Computed values

## Mg2Pt3Al (No. 65)
SevenNet-0 (machine-learned potential) results
cell volume (Z = 4): 374.2 Å³

## Au2HgSiSSe3 (No. 8)
PET-MAD-S 1.6 (machine-learned potential) results
unit-cell volume: 398.7 Å³
number of formula units Z: 2
volume per atom: 24.92 Å³

## Na2MgSn (No. 194)
r2SCAN+rVV10 results
volume of the unit cell: 217.8 Å³
number of atoms in the cell: 8

## Zr2P2TeSe (No. 44)
DFT (r2SCAN) results
cell volume V: 246.8 Å³
number of formula units Z: 2
volume per atom: 20.57 Å³

## Ga3AlNAs3 (No. 6)
GFN1-xTB (tight binding) results
unit cell volume (8 atoms): 161.4 Å³

## Ti2TaC2 (No. 194)
DFT (r2SCAN) results
cell volume (Z = 2): 123.7 Å³

## SrTiO3 (No. 160)
DFT (PBE) results
unit-cell volume (hexagonal axes, Z = 3): 186.5 Å³

## NbCu2Al (No. 123)
DFT (r2SCAN) results
unit-cell volume (Z = 1): 55.20 Å³

## Sn2Ge2S7Se (P3m1)
PET-OMAD-S+D3(BJ) (machine-learned potential) results
conventional cell volume: 238.1 Å³
number of formula units Z: 1

## BaYIO6 (P312)
DFT (r2SCAN) results
unit cell volume (Z = 1): 151.7 Å³

## In3As2 (No. 164)
r2SCAN+rVV10 results
volume of the conventional unit cell (Z = 1): 135.4 Å³

## Mg4Mn4Sn2SiGe (No. 44)
hybrid DFT (HSE06) results
volume of the conventional unit cell: 487.9 Å³
number of formula units Z: 2

## Hf2ZrCN2 (No. 156)
SCAN+rVV10 results
conventional cell volume: 71.35 Å³
number of formula units Z: 1

## PtAu (No. 166)
DFT (PBEsol) results
unit cell volume (hexagonal axes): 95.54 Å³
number of atoms in the cell: 6
volume per atom: 15.92 Å³

## Hf4CN2 (No. 67)
PET-OMat-S (machine-learned potential) results
volume of the conventional unit cell: 380.3 Å³
number of formula units Z: 4

## Mg2La2Sb2O (I4/mmm)
DFT (PBEsol) results
unit cell volume: 319.7 Å³
number of atoms in the cell: 14